Simulation summary

formula; symmetry; method; result
Cs5GdO4; Pmmn, No. 59; DFT (r2SCAN); volume of the conventional unit cell (20 atoms) 583.0 Å³
Ir10Pt2Au16Be10Cd2Al5; I4/m; DFT (r2SCAN); "volume of the conventional unit cell (Z = 2) 1264 Å³; volume per atom 14.05 Å³"
YSc2In3N6; C2/m; DFT (PBEsol); "volume of the conventional unit cell (24 atoms) 299.2 Å³; volume per atom 12.46 Å³"
BiAsO3; P2/c, No. 13; r²SCANh; "volume of the conventional unit cell (Z = 4) 352.4 Å³; volume per atom 17.62 Å³"
Zr2AgAuZn4; Amm2, No. 38; DFT (PBEsol); "volume of the conventional unit cell 264.8 Å³; number of formula units Z 2; volume per atom 16.55 Å³"
PbSi5C6; P3m1, No. 156; PET-OMat-S (machine-learned potential); "volume of the conventional unit cell (12 atoms) 140.2 Å³; volume per atom 11.68 Å³"
Zr3VIn2C2; P3m1; DFT (PBEsol); volume of the conventional unit cell (8 atoms) 133.5 Å³
LuCo3; R-3m, No. 166; DFT (LDA); "volume of the conventional unit cell (hexagonal axes) 453.6 Å³; number of atoms in the cell 36; volume per atom 12.60 Å³"
Au2Bi; Fd-3m, No. 227; DFT (r2SCAN); volume of the conventional unit cell (Z = 8) 517.0 Å³
TaRh; P4/mmm, No. 123; DFT (r2SCAN); "volume of the conventional unit cell 31.22 Å³; number of formula units Z 1; volume per atom 15.61 Å³"
CdZn2Se3; Cc, No. 9; DFT (r2SCAN); "volume of the conventional unit cell 590.4 Å³; number of formula units Z 4; volume per atom 24.60 Å³"
Li2AgLuCl6; C2/m, No. 12; DFT (r2SCAN); "volume of the conventional unit cell 462.0 Å³; number of atoms in the cell 20; volume per atom 23.10 Å³"